Simulation summary

According to TM, ordered Zn0.25Cd0.75Te (P3m1, no. 156) has a conventional cell volume (8 atoms) of 261.8 Å³.
According to DFT-r2SCAN, AlAu (Pnma, no. 62) has a conventional cell volume of 138.0 Å³ and a number of atoms in the cell of 8.